Calculated properties

Within r2SCAN with HSE06's shift, non-crystalline Si₀.₁₅Sb₀.₃Se₀.₅₅ (remark: a learned potential made the glass; this method failed a lab check: Tauc gap, between like materials) is found to have a calculated optical band gap (Tauc) of 1.343 eV.
amorphous Zr48Ta25Si16Y11 oxide was studied in r2SCAN with HSE06's shift (remark: a learned potential made the glass), where its calculated optical band gap (Tauc) equals 5.052 eV and its refractive index n at λ = 633 nm equals 2.034.
Within r2SCAN with HSE06's shift, non-crystalline Si₀.₅₉Mg₀.₂₄P₀.₁₇O₁.₈₅ (remark: a learned potential made the glass) is found to have a calculated optical band gap (Tauc) of 6.760 eV and a refractive index n at λ = 633 nm of 1.517.
Within r2SCAN with HSE06's shift, non-crystalline Ge₀.₁₈As₀.₂₈Se₀.₅₄ (remark: a learned potential made the glass; this method failed a lab check: Tauc gap, between like materials) is found to have a calculated optical band gap (Tauc) of 1.498 eV.
non-crystalline hafnium magnesium silicon oxynitride (Mg/(Hf+Mg+Si) = 0.22, Si/(Hf+Mg+Si) = 0.08, N/(N+O) = 0.2) was studied in r2SCAN with HSE06's shift (remark: a learned potential made the glass), where its calculated optical band gap (Tauc) equals 4.158 eV and its refractive index n at λ = 633 nm equals 2.101.
Within r2SCAN with HSE06's shift, amorphous Hf36La27Al20Lu17 oxynitride with 11% N (remark: a learned potential made the glass) is found to have a calculated optical band gap (Tauc) of 4.127 eV and a refractive index n at λ = 633 nm of 2.055.